Computed values

With DFT-PBEsol, we obtain for CaNi₂InZn₂ [No. 164] (with the lattice vectors of CaNi₂AgZn₂) a lowest optical phonon frequency at Γ (imaginary shown as negative) of 102.5 1/cm.
Calculations on orthorhombic OsB₂ with r2SCAN+SOC (remark: The undoped crystal's own electrons and holes change the coefficient by 10 μV/K or more up to 10²¹ per cm³ at 300 K, up to 10²¹ at 600 K and up to 10²¹ at 900 K, and the second set's often at heavier doping and lower temperature too. Those values, of which some even have their sign reversed, hang on the overlap, and on giving electrons and holes the same relaxation time. r2SCAN can close a real gap. HSE06 gives these bands no gap) yield a Seebeck tensor component Scc at 300 K without doping of -8 μV/K, a Seebeck tensor component Scc at 600 K without doping of -15 μV/K and a Seebeck tensor component Scc at 900 K without doping of -20 μV/K.
With r2SCAN+rVV10 with HSE06 band edges, we obtain for MoTeS/MoSTe bilayer (remark: unreliable, as it has next to no gap) a CBM of MoTeS relative to MoSTe of -1.13 eV.
Calculations on TlBaFe₂Cl₈ [No. 12] with DFT (r2SCAN) yield a ΘCW of 12 K.
With DFT (r2SCAN), we obtain for TiTaPt₂ [No. 123] a bandwidth of hyperbolic dispersion of 0.00 eV and a mean imaginary dielectric constant ε₂ due to interband transitions at wavelengths of 800 to 2500 nm of 28.
Calculations on K2NiF4-type SrLaCoO₄ [No. 107] with r2SCAN+U yield an electric field gradient Vzz at Sr of -2.16 ×10²¹ V/m², an asymmetry parameter η of the Sr EFG tensor of 0.00, an absolute value of the nuclear quadrupole coupling constant of strontium of 15.9 MHz, a maximum strontium nuclear quadrupole resonance (NQR) frequency of 2.65 MHz, an electric field gradient Vzz at La of -8.43 ×10²¹ V/m² and an asymmetry parameter η of the La EFG tensor of 0.00.
With r2SCAN with HSE06 band edges, we obtain for Be replacing B (Be_B) in Ca₃B₂N₄ [No. 58] (8h site at (0.24, 0.0, 0.26), under the most favorable growth conditions for the defect) (remark: further charges may be stable) an E_f(q = 0, EF = E_VBM) of 2.35 eV and an E_f(q = -1, EF = E_VBM) of 3.35 eV.
With DFT-PBEsol, we obtain for TiCrCo₂Si₂ [No. 31] a volume of 12.0 Å^3/atom.
Calculations on Ag₃CuPd₃O₈ [No. 12] with DFT (r2SCAN) yield a calculated band gap of 0.00 eV.
Calculations on Ag3LaGa2O6 [C2/m] (+2% uniaxial strain along [100], other dimensions held) with DFT (r2SCAN) yield a me* of 0.40 m_0.
With rVV10, we obtain for a 2D slab of TiSn₂S₂Se₄ [No. 12] (2L) a D(E) averaged from about 0.2 eV below to about 0.2 eV above EF of 0.241 states/eV per atom.
Calculations on SrSn₂Se₃ [No. 71] with r2SCAN+rVV10 yield an electron effective mass mn* (density of states) of 0.52 m_0, an effective density of states in the conduction band at 300 K of 9.3e+18 cm⁻³, an energy of the next conduction band above the lowest one of 0.45 eV, a valence-band hole effective mass of 0.17 m_0, a mh* (DOS) of 0.30 m_0 and a hole effective density of states (Nv) at 300 K of 4.2e+18 cm⁻³.
With r2SCAN+rVV10 with HSE06 band edges, we obtain for the SiO₂ (100) [P4₁2₁2]/B3 AlSb (110) interface a VBM of SiO₂ relative to AlSb of -4.01 eV and a CBM of SiO₂ relative to AlSb of 1.99 eV.
With DFT-PBEsol, we obtain for the (101) face of La₄In₂O [No. 139] (remark: perhaps lowered by a distortion) a γ_surf of 0.85 J/m2.
With SCAN, we obtain for B2CTe [I-42d] a volume of 11.4 Å^3/atom.
With hybrid DFT (HSE06), we obtain for rubidium at the potassium position in pyrochlore KNbO3 (1 in 8) a calculated largest Eg near the Fermi energy of 4.634 eV and a calculated ε(lowest unoccupied) − ε(highest occupied) of 4.634 eV.